Computed values

[HSE06+D3] SnSe (R-3m): magnetic moment = 0.00 μB per formula unit